Li2GaAlO4 (Pmn21) by DFT-r2SCAN => ΔE_hull 18 meV/atom, cohesive energy Ec 5.19 eV atom⁻¹, calculated density 3.53 g/cm3
ordered Cs0.6Na0.4I0.6Br0.4 (#139) by r2SCAN+rVV10 => heat of formation -1.7 eV atom⁻¹
CsYCdSe3 (Cmcm), Li on Cd's site by r2SCAN+rVV10 with HSE06 band edges (remark: further charges may be stable) => PL FWHM (300 K, electron capture, initial charge 0) 0.51 eV
GaAl2P3 (#9) by a fit to the RPA's screening (on r2SCAN's bands) => screening parameter μ 1.22 Å⁻¹
tetragonal BaS3(100)/hexagonal BeO(10-10) by r2SCAN+rVV10 with HSE06 band edges => band offset VBM(BaS3) − VBM(BeO) 2.50 eV, band offset CBM(BaS3) − CBM(BeO) -4.65 eV
Cu2RuTe3 (#36) by r2SCAN+rVV10 => V/N 21 Å^3/atom
CuBSe2 (Pna21), As on Se's site, site 4a at 0.11 0.14 0.61, in the growth that favours it most by r2SCAN with HSE06 band edges => defect formation energy E^f for a mid-gap Fermi level 0.29 eV
Y3Ni3Ga8 (#12) by DFT-r2SCAN => Y 4d orbital occupancy per atom 2.2, EF-referenced center of mass of the occupied Y 4d partial DOS -2.80 eV, Ni 3d orbital occupancy per atom 8.9, EF-referenced center of mass of the occupied Ni 3d partial DOS -1.97 eV, Ga 4s orbital occupancy per atom 1.1, EF-referenced center of mass of the occupied Ga 4s partial DOS -6.82 eV
Rb3PmAc2Se6 (#12) by r2SCAN+rVV10 (remark: 4f levels left out) => ΔE_hull 6 meV/atom, calculated density 5.33 g/cm3
SrRhC2 (#76) by DFT-r2SCAN => strontium 4d density of states at the Fermi energy per eV per strontium atom 0.13, rhodium 4d density of states at the Fermi energy per eV per rhodium atom 0.64, carbon 2p density of states at the Fermi energy per eV per carbon atom 0.20
non-crystalline Al0.57Ca0.43O1.285 by r2SCAN+rVV10 (remark: a learned potential made the glass) => average Born effective charge of Al 2.52 e, average Born effective charge of Ca 2.32 e, average Born effective charge of O -1.89 e
β-copper(I) tetraiodomercurate(II), -3% uniaxial strain along [001] by DFT (LDA) => frequency of the lowest Γ-point optical mode (negative values denote imaginary frequencies) 39.62 cm⁻¹
PaTe2Br2 (C2/m) by r2SCAN+rVV10 => average QTAIM atomic volume of Pa 20.7 Å^3, average QTAIM atomic volume of Te 37.4 Å^3, average QTAIM atomic volume of Br 33.5 Å^3
LaPtGe (I41md) by DFT-r2SCAN => average phonon frequency of the La atoms 90 cm⁻¹, average phonon frequency of the Pt atoms 87 cm⁻¹, average phonon frequency of the Ge atoms 161 cm⁻¹
MnNiAs (#62) by DFT-r2SCAN => plasma energy 2.97 eV, vF,rms 4.42 ×10⁵ m/s, product of electrical resistivity ρ and carrier mean free path λ 27.0 ×10⁻¹⁶ Ω m², minimum unscreened plasma frequency 2.26 eV, maximum plasma frequency 3.65 eV, resistivity scaling figure of merit ρλ for the best axis 18.9 ×10⁻¹⁶ Ω m²
Au2Bi3 (#11) by r2SCAN+rVV10 => gold 5d density of states at the Fermi energy per eV per gold atom 0.11, bismuth 6s density of states at the Fermi energy per eV per bismuth atom 0.028, bismuth 6p density of states at the Fermi energy per eV per bismuth atom 0.55
K2SrInCl5 (#36) by r2SCAN+rVV10 => K 3p orbital occupancy per atom 6.0, band center ε_3p − E_VBM of occupied K states -12.62 eV, In 5s orbital occupancy per atom 1.9, band center ε_5s − E_VBM of occupied In states -2.06 eV, In 5p orbital occupancy per atom 0.8, Cl 3p orbital occupancy per atom 5.7
cubic BaZrO3(100)/tetragonal RuO2(100) by r2SCAN+rVV10 (remark: an idealized interface; this method failed its lab check) => frozen-ion inverse interfacial capacitance 1.3 m²/F, clamped-ion equivalent oxide thickness change ΔEOT 0.4 angstrom
non-crystalline Al0.4O0.6, Cl substituting for O, mean over sites by DFT-HSE06 (remark: this method missed its lab check; a learned potential made the glass; only 2 of 6 sites gave a value) => vertical CTL (0 → +1) vs. VBM 2.32 eV, vertical defect level below Ec, charge state 0 to +1 3.06 eV
Sr3Rh4Zn4 (#217) by DFT-r2SCAN => electric field gradient Vzz at Sr -7.92 ×10²¹ V/m², EFG asymmetry parameter η at the Sr site 0.00, magnitude of the Sr quadrupole coupling constant 58.4 MHz, highest Sr NQR frequency 9.73 MHz, electric field gradient Vzz at Rh -7.30 ×10²¹ V/m², EFG asymmetry parameter η at the Rh site 0.00
CsCd4P3 (#123) by PET-OMat-S (machine-learned potential) => incompressibility 27 GPa
La3GaO6 (#36) by DFT-r2SCAN => Ga 4p orbital occupancy per atom 0.8, band center ε_4p − E_VBM of occupied Ga states -2.54 eV, O 2p orbital occupancy per atom 4.8, band center ε_2p − E_VBM of occupied O states -1.29 eV
TaCoIrZn (F-43m) by DFT-r2SCAN => ratio of absorption cross-section to particle volume for a small sphere suspended in water at wavelengths of 400 to 700 nm 7.6 μm²/μm³, ratio of absorption cross-section to particle volume for a small sphere suspended in water at wavelengths of 700 to 1350 nm 4.2 μm²/μm³
Sr2CuPtO6 (#14) by DFT-r2SCAN => local magnetic moment on Cu 0.84 Bohr magnetons, local magnetic moment on Pt 0.46 Bohr magnetons
Li3USn2Te6 (#12) by r2SCAN+rVV10 => U-projected spin moment magnitude from a calculation with spin-orbit coupling 1.66 Bohr magnetons
C21H13BF2N2S (#2) by r2SCAN+rVV10 => ΔE_hull 197 meV/atom, cohesive energy Ec 5.51 eV atom⁻¹, calculated density 1.55 g/cm3
ordered NaI0.8Br0.2 (#139) by r2SCAN+rVV10 => I 5p orbital occupancy per atom 5.7, band center ε_5p − E_VBM of occupied I states -0.96 eV, Br 4p orbital occupancy per atom 5.7, band center ε_4p − E_VBM of occupied Br states -1.40 eV
alpha-quartz silica (#154), F at an interstitial site adjacent to N substituting for O by DFT-r2SCAN (remark: N_O–F_i can rearrange into a lower defect) => (0/+1) donor level above the valence band 0.90 eV, (-1/0) acceptor level above the valence band 3.46 eV, (-2/-1) double acceptor level above the valence band 4.27 eV
Nb2AgRuIr2Cu2 (#47), 1 + 1 superlattice by DFT-r2SCAN => V/N 15 Å^3/atom
ordered Ta0.5Nb0.5O2 (#109) by DFT-r2SCAN => magnetic moment 0.0 μB per atom
Rb2K3InI6 (#12) by DFT-HSE06 => calculated minimum direct band gap 3.76 eV, bandgap calculated with spin–orbit coupling (SOC) 3.66 eV, calculated lowest direct bandgap including spin-orbit interaction 3.66 eV
Gd2Ir3Al9 (110) (#63), outermost layer Al, subsurface GdIr2Al5 by DFT-r2SCAN => surface energy γ 1.8 J/m²